Within r²SCAN energies of spin-polarised determinants, the NV⁻ center in diamond with Ge at the cap site under (−1.4, +0.4, +1)% strain is found to have an energy of the spin-zero state above the triplet of 0.19 eV.